Calculated properties

TaFeP [Pnma, #62] / the bands' velocities (r2SCAN, with PBEsol's spin-orbit correction) / plasma frequency (r2SCAN, with any SOC correction) 1.78 eV
SrCu4Sn2 [I4/mcm, #140] / the bands' velocities (r2SCAN, with PBEsol's spin-orbit correction) / plasma frequency (r2SCAN, with any SOC correction) 4.75 eV